compound; symmetry; functional; result
Nd4Zn12PbSnGe4; Pmm2, No. 25; DFT-r2SCAN; "degree of cancellation of the positive thermal expansivity contribution by negative-γ phonon modes at T = 300 K (r2SCAN meta-GGA) 0.00 %; direction-averaged CLTE at 300 K (full QHA with r2SCAN) 21.4 10⁻⁶/K; tensile modulus × squared mean CLTE (300 K, r2SCAN) 33.3 J/(m³ K²)"
PrScO3; Pnma; DFT-r2SCAN; "degree of cancellation of the positive thermal expansivity contribution by negative-γ phonon modes at T = 300 K (r2SCAN meta-GGA) 0.00 %; direction-averaged CLTE at 300 K (full QHA with r2SCAN) 7.7 10⁻⁶/K; maximum coefficient of linear thermal expansion in any direction at 300 K (r2SCAN) 9.8 10⁻⁶/K; lowest principal thermal expansivity at 300 K from r²SCAN 4.0 10⁻⁶/K; lowest axial thermal expansion coefficient α_min at 300 K from r²SCAN 4.0 10⁻⁶/K; spread of the three axial thermal expansion coefficients at 300 K (r2SCAN) 5.8 10⁻⁶/K"
Cs2KFeF6; Fm-3m; DFT-r2SCAN; degree of cancellation of the positive thermal expansivity contribution by negative-γ phonon modes at T = 300 K (r2SCAN meta-GGA) 0.00 %
Sc3GaC; Pm-3m, No. 221; DFT-r2SCAN; "degree of cancellation of the positive thermal expansivity contribution by negative-γ phonon modes at T = 300 K (r2SCAN meta-GGA) 1 %; direction-averaged CLTE at 300 K (full QHA with r2SCAN) 8.0 10⁻⁶/K"
Y3InN; Pm-3m, No. 221; DFT-r2SCAN; "degree of cancellation of the positive thermal expansivity contribution by negative-γ phonon modes at T = 300 K (r2SCAN meta-GGA) 0.00 %; direction-averaged CLTE at 300 K (full QHA with r2SCAN) 9.3 10⁻⁶/K"